DFT results

smithsonite (ZnCO3) (R-3c), S on O's site
functional: DFT-HSE06
(+1/0) level relative to the valence band maximum: 1.04 eV
(+1/0) level's depth below the conduction band minimum: 4.78 eV

clinoenstatite (magnesium metasilicate) (P2_1/c, monoclinic), Si vacancy (V(Si)), 4e Wyckoff site, (x, y, z) = (0.46, 0.16, 0.25)
functional: DFT-HSE06
remark: further charges may be stable
(+2/+1) level relative to the valence band maximum: 0.43 eV
(+2/+1) level's depth below the conduction band minimum: 6.31 eV
(+1/0) level relative to the valence band maximum: 1.46 eV
(+1/0) level's depth below the conduction band minimum: 5.27 eV
(0/−4) level relative to the valence band maximum: 3.24 eV
(0/−4) level's depth below the conduction band minimum: 3.49 eV

Mg3S2Se (Immm, orthorhombic), Mg interstitial (Mg(i))
functional: DFT-HSE06
remark: further charges may be stable
(+2/+1) level relative to the valence band maximum: 2.91 eV
(+2/+1) level's depth below the conduction band minimum: 0.32 eV

YCuW2O8 (yttrium copper tungsten oxide) (P-1, triclinic), O-site N (N(O)), 2i position, fractional coordinates 0.46, 0.3, 0.52
functional: r²SCAN with HSE06 band edges
remark: further charges may be stable
(0/−1) level relative to the valence band maximum: 0.58 eV
(0/−1) level's depth below the conduction band minimum: 1.78 eV

skutterudite Co2Ge3Te3 (R-3), O on Te's site, site 18f at 0.05 0.6 0.6
functional: r²SCAN with HSE06 band edges
remark: further charges may be stable
(0/−1) level relative to the valence band maximum: 0.89 eV
(0/−1) level's depth below the conduction band minimum: 0.20 eV

Ba3SrTi4O12 (barium strontium titanium oxide) (I4mm, tetragonal), O vacancy (V(O)), Wyckoff 8c, x = 0.25, y = 0.25, z = 0.48
functional: DFT-HSE06
remark: further charges may be stable; By its imaginary polar vibration the perfect crystal would distort at 0 K, and these numbers are for the undistorted form
(+2/+1) level relative to the valence band maximum: 3.38 eV
(+2/+1) level's depth below the conduction band minimum: 0.09 eV

orthorhombic bismuth metasilicate (Cmc2_1, orthorhombic), Bi-site Sn (Sn(Bi))
functional: DFT-HSE06
remark: further charges may be stable
(+1/−1) level relative to the valence band maximum: 2.25 eV
(+1/−1) level's depth below the conduction band minimum: 1.77 eV

YAuS2 (yttrium gold sulfide) (R-3m, rhombohedral), S-site F (F(S))
functional: DFT-HSE06
(+1/0) level relative to the valence band maximum: 1.93 eV
(+1/0) level's depth below the conduction band minimum: 0.83 eV
(0/−1) level relative to the valence band maximum: 1.94 eV
(0/−1) level's depth below the conduction band minimum: 0.82 eV

S9Sb8Se3 (P-1, triclinic), S interstitial (S(i))
functional: r²SCAN+rVV10 with HSE06 band edges
remark: further charges may be stable
(+4/0) level relative to the valence band maximum: 0.42 eV
(+4/0) level's depth below the conduction band minimum: 1.26 eV
(0/−2) level relative to the valence band maximum: 1.10 eV
(0/−2) level's depth below the conduction band minimum: 0.58 eV

Y₄GeTe₄ (C2/m), Mn incorporated on the Y sublattice, site 4i at 0.41 0 0.09
functional: r²SCAN+rVV10 with HSE06 band edges
(0/−1) level relative to the valence band maximum: 0.03 eV
(0/−1) level's depth below the conduction band minimum: 0.14 eV

beta-TeO2 (Pbca), Sn on Te's site
functional: DFT-HSE06
remark: further charges may be stable
(0/−2) level relative to the valence band maximum: 2.45 eV
(0/−2) level's depth below the conduction band minimum: 0.84 eV

Sr2(CN2)Cl2 (C2/m), Co on Sr's site
functional: DFT-HSE06
remark: further charges may be stable
(+1/0) level relative to the valence band maximum: 0.15 eV
(+1/0) level's depth below the conduction band minimum: 5.32 eV
(0/−1) level relative to the valence band maximum: 3.51 eV
(0/−1) level's depth below the conduction band minimum: 1.95 eV

amorphous GeO2, Co on Ge's site, mean over sites
functional: DFT-HSE06
remark: this method failed its lab check; a learned potential made the glass
(+1/0) level relative to the valence band maximum: 0.70 eV
(+1/0) level's depth below the conduction band minimum: 4.53 eV
(0/−1) level relative to the valence band maximum: 2.50 eV
(0/−1) level's depth below the conduction band minimum: 2.72 eV
(−1/−2) level relative to the valence band maximum: 4.66 eV
(−1/−2) level's depth below the conduction band minimum: 0.56 eV

orthorhombic tin(II) selenide (Pnma, orthorhombic), Se vacancy (V(Se))
functional: DFT-HSE06
remark: further charges may be stable
(+2/0) level relative to the valence band maximum: 0.65 eV
(+2/0) level's depth below the conduction band minimum: 0.40 eV

Bi3O7Sb (P-1, triclinic), Sb-site W (W(Sb)), on the 1a site, fractional coordinates 0, 0, 0
functional: DFT-HSE06
(+1/0) level relative to the valence band maximum: 2.63 eV
(+1/0) level's depth below the conduction band minimum: 0.90 eV
(0/−1) level relative to the valence band maximum: 3.04 eV
(0/−1) level's depth below the conduction band minimum: 0.49 eV

Al3CuP2Se2 (P-4m2, tetragonal), P vacancy (V(P))
functional: DD-RSH-CAM
remark: further charges may be stable
(+1/−1) level relative to the valence band maximum: 1.32 eV
(+1/−1) level's depth below the conduction band minimum: 1.08 eV

X2-lutetium orthosilicate (C2/c, monoclinic), Lu interstitial (Lu(i))
functional: DFT-HSE06
(+3/+2) level relative to the valence band maximum: 4.73 eV
(+3/+2) level's depth below the conduction band minimum: 1.53 eV
(+2/+1) level relative to the valence band maximum: 5.30 eV
(+2/+1) level's depth below the conduction band minimum: 0.95 eV
(+1/0) level relative to the valence band maximum: 5.66 eV
(+1/0) level's depth below the conduction band minimum: 0.59 eV

monoclinic gallia, Li–Zn complex (Li(i)–Zn(Ga))
functional: DFT-r2SCAN
(+2/+1) level relative to the valence band maximum: -0.32 eV
(+1/0) level relative to the valence band maximum: -0.07 eV

Mg3HgS4 (P-43m), Hg on Mg's site
functional: DD-RSH-CAM
(+2/0) level relative to the valence band maximum: 0.91 eV
(+2/0) level's depth below the conduction band minimum: 2.90 eV

InAl3P4 (indium aluminum phosphide) (P-43m, cubic), P vacancy (V(P))
functional: DD-RSH-CAM
(+3/+1) level relative to the valence band maximum: 0.45 eV
(+3/+1) level's depth below the conduction band minimum: 2.11 eV
(+1/0) level relative to the valence band maximum: 1.78 eV
(+1/0) level's depth below the conduction band minimum: 0.78 eV
(0/−1) level relative to the valence band maximum: 1.82 eV
(0/−1) level's depth below the conduction band minimum: 0.74 eV

24R-carborundum, C interstitial (C(i))
functional: DFT-HSE06
(+2/+1) level relative to the valence band maximum: 0.89 eV
(+2/+1) level's depth below the conduction band minimum: 1.72 eV

Al2GeSe (I-42d, tetragonal), Ge antisite on the Se site (Ge(Se))
functional: DD-RSH-CAM
(0/−1) level relative to the valence band maximum: 0.73 eV
(0/−1) level's depth below the conduction band minimum: 1.16 eV
(−1/−2) level relative to the valence band maximum: 1.11 eV
(−1/−2) level's depth below the conduction band minimum: 0.78 eV

Ag2BeSnSe4 (silver beryllium tin selenide) (I-4, tetragonal), Se-site N (N(Se))
functional: DD-RSH-CAM
(0/−1) level relative to the valence band maximum: 0.38 eV
(0/−1) level's depth below the conduction band minimum: 1.39 eV

Ba4Ga2O7 (barium gallium oxide) (P2_1/c, monoclinic), Ga-site Sn (Sn(Ga)), 4e Wyckoff site, (x, y, z) = (0.07, 0.07, 0.2)
functional: r²SCAN with HSE06 band edges
remark: further charges may be stable
(+1/−1) level relative to the valence band maximum: 3.24 eV
(+1/−1) level's depth below the conduction band minimum: 1.81 eV